Calculated properties

r2SCAN run on Cs3YF6 (P21/c) finished: electrons per atom (filled shells, Cs 5p) = 5.9, band centre from the valence band top (filled shells, Cs 5p) = -4.52 eV, electrons per atom (filled shells, Y 4d) = 1.0, band centre from the valence band top (filled shells, Y 4d) = -1.13 eV, electrons per atom (filled shells, F 2p) = 5.7, band centre from the valence band top (filled shells, F 2p) = -0.58 eV
r2SCAN run on YPd8Pt4 (I4/mmm) finished: states at the Fermi level = 1.06 per eV per atom
WC run on CaTl2Br4 (C2/m) finished: mean electron effective mass = 0.53 m_e
r2SCAN run on ordered RuGa0.5Al0.5 (P4/mmm) finished: permittivity at 633 nm (ε1) = -2.2, permittivity at 633 nm (ε2) = 3.5
LDA run on CuPt-ordered Ga2AsSb (R3m) finished: volume = 25.0 Å³/atom
r²SCAN+SOC run on TiSb2Rh9 (P-3m1), cell parameters taken from TiV2Rh9 finished: density of states within about 0.4 eV of the Fermi level = 0.594 states/eV per atom
r2SCAN run on BaCaSn4 (F-43m) finished: density = 5.89 g/cm³
PET-OMAD-S (machine-learned potential) run on Ni2Sn3 (P63/mmc) finished: volume = 18.4 Å³/atom
r²SCAN+U shifted to the HSE06 gap run on RbK2CrO4 (Fmm2) finished: refractive index at 589 nm (along a) = 1.73, refractive index at 589 nm (along b) = 1.77, refractive index at 589 nm (along c) = 1.74
r2SCAN run on V15Al (Pm-3m) finished: field gradient Vzz (Al) = -0.12 ×10²¹ V/m², field gradient's asymmetry (Al) = 0.00, quadrupole coupling size (Al) = 0.432 MHz, highest NQR line (Al) = 0.130 MHz
r2SCAN run on Mn2Ni9In (P4/mmm) finished: log moment slope with log volume = 0.68, hydrostatic bulk modulus = 181 GPa
PET-OMAD-S (machine-learned potential) run on Sc4Pb3Ge (Cm) finished: transverse speed of sound in a polycrystal = 1.879 km/s, elastic Debye temperature = 220.2 K
r2SCAN run on V6RhGe (Pm-3) finished: formation energy = -0.35 eV/atom
EAM (force field) run on ZrTiPd (P4/nmm) (remark: doubtful: it relaxed to a cell whose proportions differ from the given one's by over 8%) finished: shear modulus (Hill average) = 27.29 GPa, Young's modulus (Hill average) = 76.61 GPa, elastic constant C11 = 138.6 GPa, elastic constant C12 = 129.3 GPa, elastic constant C13 = 128.4 GPa, elastic constant C33 = 142.2 GPa
r2SCAN run on amorphous Ga40O60 (at.%), I substituting for O, avg. over sites (remark: the same calculation in HSE06 failed its lab check; a learned potential made the glass; only 2 of 6 sites gave a value) finished: transition level above valence band (+1/0) = 3.18 eV, transition level above valence band (0/-1) = 2.03 eV
r²SCAN+rVV10, against HSE06's band edges run on CdZn3O4 (Pmn21), Li on Zn's site (remark: with a trapped carrier that spread in a larger cell) finished: defect's acceptor level, above the valence-band top = 0.21 eV, defect's deepest level, from the nearer band edge = 0.21 eV
PBEsol run on LuAlB2O6 (R-3) finished: static dielectric constant = 11.3
r²SCAN+rVV10 run on C15H15NO5 (P-1) finished: hole mass (at 10° from c) = 3.4 m_e, hole mass (at 10° from the normal to the bc plane) = 3.9 m_e
r2SCAN run on Ca4RhAg3 (R-3m) (remark: metallic, and in good metals electrons carry most of the heat) finished: bulk over shear modulus = 2.25, longitudinal sound speed = 3.81 km/s, transverse sound speed = 2.01 km/s, mean sound speed = 2.25 km/s, Debye temperature = 234 K, minimum lattice thermal conductivity = 0.53 W/(m K)
PET-OMat-S (machine-learned potential) run on In2AlAs2Sb (I-4m2), (100) surface plane, 10.8 Å thick layer finished: surface energy = 0.44 J/m2
HSE06 run on Ca2NiPtO6 (C2/m) finished: calculated gap of one spin = 3.56 eV
r²SCAN+U run on NaFeP2O8 (P-1) finished: calculated least direct gap = 2.76 eV
r²SCAN+rVV10 run on NaTmMgCl6 (P-31c) finished: field gradient's asymmetry (Cl) = 0.14, quadrupole coupling size (Cl) = 10.8 MHz, highest NQR line (Cl) = 5.40 MHz
MS1 run on Ba4SrZn5 (P4/mmm), (101) surface, 11.6 Å film (remark: doubtful) finished: density of states within about 0.2 eV of the Fermi level = 0.848 states/eV per atom
a learned potential, quasi-harmonic to first order, on a structure that the potential relaxed and DFT didn't run on LiTi3N4 (Cmmm) finished: mean linear thermal expansion at 300 K by a learned potential = 9.0 10⁻⁶/K, mean linear thermal expansion from 300 to 1000 K by a learned potential = 10.9 10⁻⁶/K, mean Grüneisen parameter at 300 K by a learned potential = 1.99, thermal pressure coefficient at 300 K by a learned potential = 6.35 MPa/K, thermal expansion along a at 300 K by a learned potential = 10.0 10⁻⁶/K, thermal expansion along b at 300 K by a learned potential = 8.3 10⁻⁶/K
r²SCAN+rVV10 run on HfZrBi4 (I422) finished: nearest neighbours (Bi–Bi) = 3.05 Å, nearest neighbours (Hf–Zr) = 3.11 Å
HSE12s run on PdCu2Ag (P4/mmm) finished: calculated band gap = 0.00 eV
SevenNet-0 (machine-learned potential) run on FePtGa2 (P4/mmm) finished: volume = 14.2 Å³/atom
r²SCAN shifted to the HSE06 gap run on KNa4GaO4 (Pbca) finished: refractive index at 589 nm (along a) = 1.67, refractive index at 589 nm (along b) = 1.66, refractive index at 589 nm (along c) = 1.68
r²SCAN+rVV10 run on Cs2LaYSe4 (P2/m) finished: electron density of states mass = 1.1 m_e, effective density of conduction states at 300 K = 2.9e+19 per cm³, distance to the next conduction band = 0.01 eV, hole mass = 0.95 m_e, hole density of states mass = 1.4 m_e, effective density of valence states at 300 K = 4.3e+19 per cm³
r2SCAN run on BaCu2Ge2 (P4/nmm) finished: width of hyperbolic range = 0.00 eV, mean interband ε2 from 800 to 2500 nm = 24
r²SCAN+U run on Mg3ZnV8O16 (C2), T/K = 600 finished: lattice thermal conductivity = 11 W/(m K), isotopically pure lattice thermal conductivity = 11 W/(m K), lattice thermal conductivity in 100 nm grains = 6.3 W/(m K), lattice thermal diffusivity = 3.1 mm²/s, isochoric heat capacity = 3.57 MJ/(m³ K), heat capacity weighted anharmonic linewidth percent of frequency = 1.9